Sr2IrPtN [P4/mmm, #123] by r2SCAN -> formation energy -0.72 eV per atom